Computed values

Sr4SeO3 [#221] | DFT-LDA (remark: doubtful: it includes the strain energy of another functional's geometry) | energy of mixing ΔE_mix (reference states: SrO and SrSe, both in space group Fm-3m): 347.1 meV atom⁻¹
Sr4Se3O [#221] | DFT-LDA (remark: doubtful: it includes the strain energy of another functional's geometry) | energy of mixing ΔE_mix (reference states: SrO and SrSe, both in space group Fm-3m): 238.5 meV atom⁻¹